Calculations on K3MnIn3Br8 in R-3m with r2SCAN+U+rVV10 yield an electron eff. mass (ab plane) of 0.48 mₑ and an electron effective mass along the c axis of 2.4 mₑ. With r2SCAN+U, we obtain for AgMnVCl6 in P-31c an electron eff. mass (ab plane) of 4.2 mₑ and an electron effective mass along the c axis of 12 mₑ. Calculations on NH4Sm(C2O4)(SO4)·H2O in P21/c with r2SCAN+rVV10 yield a conduction-band effective mass along b of 1.9 mₑ, an effective mass m_n* for electrons 6° away from the a axis of 8.5 mₑ and a m_e* (6° from c*) of 12 mₑ. With r2SCAN+rVV10, we obtain for TlTcHBr6 in P1 a conduction-band effective mass along b of 2.9 mₑ and a m_e* at 4° from [1−11] of 21 mₑ. Calculations on Ca3As2 in R-3c with r2SCAN+rVV10 yield an electron eff. mass (ab plane) of 0.32 mₑ and an electron effective mass along the c axis of 0.18 mₑ. Calculations on Nb3Si(PO4)6 in R3 with r2SCAN yield an electron eff. mass (ab plane) of 4.4 mₑ and an electron effective mass along the c axis of 2.8 mₑ. With r2SCAN, we obtain for NaLiNb2Se4 in P-3m1 an electron eff. mass (ab plane) of 0.78 mₑ and an electron effective mass along the c axis of 0.47 mₑ. With r2SCAN, we obtain for Y2O2(CN2) in P-3m1 an electron eff. mass (ab plane) of 0.66 mₑ and an electron effective mass along the c axis of 1.6 mₑ. With r2SCAN+U, we obtain for ZnIn2CrF6 in I4/mmm an electron eff. mass (ab plane) of 0.36 mₑ and an electron effective mass along the c axis of 0.84 mₑ. Calculations on Sr2AgPbCl8 in P-1 with r2SCAN+rVV10 yield a m_e* at 5° from [1−10] of 6.7 mₑ and a m_e* (12° from c*) of 22 mₑ. With r2SCAN, we obtain for Er4Si2O7S3 in I41/amd an electron eff. mass (ab plane) of 1.7 mₑ and an electron effective mass along the c axis of 0.94 mₑ.